Simulation summary

compound; symmetry; functional; cell volume V [Å³]; number of formula units Z
monoclinic MoMn3O8; P2/m; GGA-PBE; 118.9; 1